First-principles data

Crystal, Space group, Case, Method, WF [eV]
tetragonal LuCu2Si2, "I4/mmm, No. 139", "(001) surface plane, outermost layer 2 Cu, subsurface Si", r2SCAN meta-GGA, 4.18
Ru2Co3, -, "film with its surfaces parallel to the (001) planes, about 13 Å thick ({110} on the underlying cubic axes), with Ir for the outermost Ru", DFT (PBEsol), 5.01
rhombohedral AgAl3(BO3)4, "R32, No. 155", "(10-11) surface plane, outermost layer O, subsurface O and B", r2SCAN meta-GGA, 7.86
orthorhombic niobium digermanide, "Cmcm, No. 63", (010) surface plane, r2SCAN meta-GGA, 4.58